First-principles data

Formula; Space group; Functional; Result
Sn3S2Se; Immm; optB88-vdW; "cell volume V 321.4 Å³; number of formula units Z 2"
Th2Se5; Pbcn; OFR2; "volume of the conventional unit cell (28 atoms) 667.2 Å³; volume per atom 23.83 Å³"
ZnCd6Se3Te4; R3m; HSEsol; volume of the conventional unit cell (hexagonal axes, Z = 3) 1278 Å³
Na2HOCl; P21/m; MACE-MPA-0 (machine-learned potential); "cell volume V 158.9 Å³; number of atoms in the cell 10"
PdPtGeSi; P21/m; TPSS; "volume of the conventional unit cell 125.2 Å³; number of atoms in the cell 8; volume per atom 15.65 Å³"
SnGaMg6; P4/mmm; HSE03; "cell volume V 171.5 Å³; number of formula units Z 1; volume per atom 21.44 Å³"
Zr3SiO8; P2/m; PBE; "conventional cell volume (12 atoms) 141.8 Å³; volume per atom 11.81 Å³"
wurtzite ZnTe; P63mc; LDA; volume of the conventional unit cell (4 atoms) 111.5 Å³
MnKSb; P4/nmm; PBE+U; "unit cell volume 188.8 Å³; number of atoms in the cell 6"
Al4AsP3; Amm2; r²SCAN+rVV10; "volume of the unit cell 336.0 Å³; number of formula units Z 2; volume per atom 21.00 Å³"
HfTiS2; Imm2; PET-OMAD-S (machine-learned potential); "cell volume V 124.9 Å³; number of formula units Z 2"
Th3UC4; Cmmm; PBEsol; "volume of the unit cell 277.3 Å³; number of atoms in the cell 16"
Hf2InC MAX phase; P63/mmc; TM; "conventional cell volume 138.0 Å³; number of atoms in the cell 8; volume per atom 17.25 Å³"
Hf2GeN4; P21/m; r2SCAN; "volume of the unit cell 348.6 Å³; number of formula units Z 4"
ZnRu2Mo; Fm-3m; r2SCAN; "unit-cell volume 223.8 Å³; number of atoms in the cell 16"
TiMnLu2O6; P21/c; r²SCAN+U; "unit cell volume 228.2 Å³; number of atoms in the cell 20"